First-principles data

At the DFT-PBEsol level, orthorhombic Ir$_{3}$CuZn$_{4}$ (Cmmm, orthorhombic) (remark: doubtful: it relaxed to a cell whose proportions differ from the given one's by over 8%) shows a cell volume V of 210.1 Å³, a number of atoms in the cell of 16 and a volume per atom of 13.13 Å³.
According to vdW-DF-C09, tetragonal BaAgPO$_{4}$ (P$\bar{4}$2$_{1}$m, tetragonal) (remark: doubtful: it relaxed to a cell whose proportions differ from the given one's by over 8%) has a unit cell volume (Z = 2) of 249.2 Å³.
According to DFT-r2SCAN, triclinic Ti$_{7}$TcO$_{8}$(SO$_{4}$)$_{8}$ (P1, triclinic) has a conventional cell volume (56 atoms) of 738.1 Å³.
At the DFT-r2SCAN level, monoclinic Cu$_{2}$GeTe$_{2}$Se (Cc, monoclinic) shows a cell volume of 601.0 Å³ and a number of atoms in the cell of 24.
At the PET-OMat-S (machine-learned potential) level, trigonal Zr$_{2}$NbCN$_{2}$ (P$\bar{3}$m1, trigonal) shows a unit cell volume (Z = 1) of 72.21 Å³.
According to DFT-r2SCAN, hexagonal Co$_{3}$N (remark: doubtful) has a cell volume V (Z = 2) of 76.13 Å³.
According to DFT-r2SCAN, tetragonal MgCdY$_{6}$In$_{4}$ (P4/mmm, tetragonal) has a unit cell volume (12 atoms) of 318.0 Å³.
At the DFT-r2SCAN level, monoclinic LiBiAs$_{2}$O$_{7}$ (C2, monoclinic) shows a unit-cell volume of 293.7 Å³ and a number of formula units Z of 2.
At the DFT-PBEsol level, Cd3HfSe2Br6 (P21/c) shows a cell volume of 726.0 Å³, a number of atoms in the cell of 24 and a volume per atom of 30.25 Å³.
According to DFT-r2SCAN, La2Cu2O5 (Pbam) has a unit cell volume (18 atoms) of 222.4 Å³ and a volume per atom of 12.35 Å³.
According to DFT-r2SCAN, tetragonal Ba$_{2}$Ti$_{4}$O$_{7}$N (I4/mmm, tetragonal) has a volume of the conventional unit cell of 355.9 Å³ and a number of atoms in the cell of 28.
At the HSEsol level, tetragonal BaAg$_{2}$SiTe$_{4}$ (I$\bar{4}$2m, tetragonal) shows a cell volume V of 497.1 Å³ and a number of atoms in the cell of 16.
According to DFT-r2SCAN, tetragonal VGe$_{2}$ (I4/mcm, tetragonal) has a cell volume of 191.6 Å³, a number of atoms in the cell of 12 and a volume per atom of 15.97 Å³.
At the r²SCAN+D3(BJ) level, C4H6N2S2Ge (Pmmn) shows a unit cell volume (30 atoms) of 391.8 Å³.
At the r²SCAN+U level, MnCrIr2O5F3 (Pca21) shows a unit cell volume (Z = 4) of 528.0 Å³.
At the r²SCAN+rVV10 level, monoclinic Bi$_{2}$SbSe$_{5}$ (C2/m, monoclinic) shows a unit cell volume (32 atoms) of 921.9 Å³.
At the DFT-PBEsol level, Cr3Si-type Nb$_{3}$Pt shows a unit-cell volume (8 atoms) of 134.9 Å³.
According to HSE12, CuAgZnIn (F-43m) has a cell volume of 264.6 Å³ and a number of formula units Z of 4.
At the DFT-r2SCAN level, monoclinic Y$_{4}$N$_{2}$Br$_{3}$Cl$_{3}$ (Cm, monoclinic) shows a volume of the conventional unit cell (24 atoms) of 601.4 Å³.
According to DFT (LDA), HfZrC (P3m1) has a conventional cell volume (Z = 1) of 48.17 Å³.
According to DFT-PBE, tetragonal PbCu$_{2}$O$_{4}$ (I4$_{1}$/a, tetragonal) has a unit cell volume of 347.5 Å³ and a number of formula units Z of 4.
According to r²SCAN+rVV10, trigonal DyAlBr$_{6}$ (P312, trigonal) has a unit-cell volume of 246.7 Å³ and a number of atoms in the cell of 8.
According to DFT-PBEsol, trigonal HfZr$_{3}$Ge$_{2}$N$_{2}$ (P3m1, trigonal) has a volume of the unit cell (8 atoms) of 122.7 Å³.
At the DFT-PBEsol level, orthorhombic MgCdTe$_{2}$ (Amm2, orthorhombic) shows a unit-cell volume (16 atoms) of 538.9 Å³.
At the DFT-r2SCAN level, orthorhombic K$_{2}$SrNpF$_{8}$ (Pmmm, orthorhombic) shows a unit cell volume (Z = 1) of 201.0 Å³ and a volume per atom of 16.75 Å³.
According to DFT-PBE, orthorhombic Ba$_{2}$TiSnO$_{6}$ (Pmm2, orthorhombic) has a unit-cell volume (Z = 1) of 140.8 Å³ and a volume per atom of 14.08 Å³.
At the DFT (LDA) level, orthorhombic NiAsTe (Pmn2$_{1}$, orthorhombic) shows a cell volume (6 atoms) of 111.0 Å³.
According to DFT-r2SCAN, monoclinic Sc$_{2}$C$_{3}$N$_{6}$ (C2/m, monoclinic) has a cell volume of 241.7 Å³ and a number of atoms in the cell of 22.
At the DFT-PBEsol level, trigonal HgZn$_{3}$Se$_{3}$Te (P3m1, trigonal) shows a cell volume V of 201.2 Å³ and a number of formula units Z of 1.
According to PET-OMat-S (machine-learned potential), orthorhombic ZnMnNiO$_{4}$ (Imma, orthorhombic) has a cell volume of 296.9 Å³ and a number of formula units Z of 4.
At the PET-OMAD-S (machine-learned potential) level, trigonal YAl$_{2}$Si$_{2}$ (P$\bar{3}$m1, trigonal) shows a cell volume V (Z = 1) of 97.95 Å³.
According to DFT-PBEsol, tetragonal HfTiN$_{2}$ (I4$_{1}$/amd, tetragonal) has a cell volume of 166.8 Å³ and a number of atoms in the cell of 16.